silicon [Ia-3, cubic]
functional: LDA
unit-cell volume: 285.7 Å³
number of atoms in the cell: 16

ordered Ge0.875Si0.125 [Amm2, orthorhombic]
functional: PBEsol
unit-cell volume (16 atoms): 358.3 Å³

ordered Sn0.3Si0.7 [Imm2, orthorhombic]
functional: GFN1-xTB (tight binding)
unit-cell volume (20 atoms): 491.2 Å³
volume per atom: 24.56 Å³

AuMg2 [C2/m, monoclinic]
functional: PBEsol
unit-cell volume: 110.2 Å³
number of formula units Z: 2

PtCuRh4Sc2B2 [I4/mmm, tetragonal]
functional: mBEEF
unit-cell volume (20 atoms): 271.6 Å³

AlTiLa2S6 [P4/mmm, tetragonal]
functional: MACE-MPA-0 (machine-learned potential)
unit-cell volume: 207.9 Å³
number of atoms in the cell: 10

Ga12Rh6Ba [R-3m, rhombohedral]
functional: r2SCAN
unit-cell volume (hexagonal axes, Z = 3): 970.7 Å³

TiVSi2 [P2/m]
functional: r2SCAN
unit-cell volume: 54.63 Å³
number of atoms in the cell: 4

Ga4Fe [Im-3m, cubic]
functional: r2SCAN
remark: doubtful
unit-cell volume: 166.8 Å³
number of atoms in the cell: 10

Ti3Si3N8 [P-6, hexagonal]
functional: MACE-MPA-0 (machine-learned potential)
unit-cell volume (Z = 1): 169.4 Å³

CdPb2I6 [P3m1, trigonal]
functional: LDA
unit-cell volume (Z = 1): 332.6 Å³

MoW2B2 [P4/mbm, tetragonal]
functional: MS1
unit-cell volume: 113.6 Å³
number of formula units Z: 2

Ni3B [Pnma]
functional: r2SCAN
unit-cell volume (16 atoms): 146.4 Å³

wurtzite CdTe [P63mc]
functional: r²SCAN+rVV10
unit-cell volume: 139.0 Å³
number of atoms in the cell: 4

MoWGeSi3 [Cm, monoclinic]
functional: PBEsol
unit-cell volume: 164.6 Å³
number of formula units Z: 2

GeB2Se5 [Cmc21]
functional: r²SCAN+rVV10
unit-cell volume: 635.8 Å³
number of formula units Z: 4
volume per atom: 19.87 Å³

ordered Ga0.5Al0.5N [C2/m, monoclinic]
functional: PET-OMat-S+D3(BJ) (machine-learned potential)
unit-cell volume (16 atoms): 167.5 Å³

Ga4N3F3 [C2, monoclinic]
functional: PBEsol
unit-cell volume (20 atoms): 215.4 Å³

PbRhLa [P-62m, hexagonal]
functional: r2SCAN
unit-cell volume (Z = 3): 216.1 Å³

HgAgCuI4 [I-4, tetragonal]
functional: r2SCAN
unit-cell volume: 501.4 Å³
number of formula units Z: 2

scandium arsenate [P21/c, monoclinic]
functional: rSCAN
unit-cell volume (Z = 2): 124.5 Å³

A15 Zr3Sn [Pm-3n]
functional: r2SCAN
unit-cell volume: 179.0 Å³
number of formula units Z: 2

PbB2GeO6 [R-3, rhombohedral]
functional: r²SCAN+rVV10
unit-cell volume (hexagonal axes, Z = 3): 327.6 Å³

Pt2CuIn [Fm-3m]
functional: r²SCAN+D3(BJ)-ATM
unit-cell volume (Z = 4): 246.2 Å³
volume per atom: 15.39 Å³

RuNb5Ge2 [P-4m2, tetragonal]
functional: HSE06
unit-cell volume: 128.9 Å³
number of atoms in the cell: 8

Au2HfSc [Fm-3m, cubic]
functional: PET-OMat-S (machine-learned potential)
unit-cell volume (Z = 4): 315.1 Å³
volume per atom: 19.69 Å³

CoPrGe3 [I4mm, tetragonal]
functional: r2SCAN
unit-cell volume (10 atoms): 183.1 Å³
volume per atom: 18.31 Å³

Ti2W3 [C2/m, monoclinic]
functional: PBEsol
unit-cell volume (10 atoms): 156.3 Å³
volume per atom: 15.63 Å³

WMoSe2Te2 [Imm2]
functional: PBE+D3(BJ)
unit-cell volume: 529.7 Å³
number of formula units Z: 4

InCl2I [C2/m, monoclinic]
functional: r²SCAN+D3(BJ)
unit-cell volume: 578.6 Å³
number of formula units Z: 4

zinc-blende aluminum arsenide
functional: PET-OMat-S (machine-learned potential)
unit-cell volume (Z = 4): 188.4 Å³

Al2Cu6Ca3 [Im-3m, cubic]
functional: r2SCAN
unit-cell volume: 784.1 Å³
number of formula units Z: 4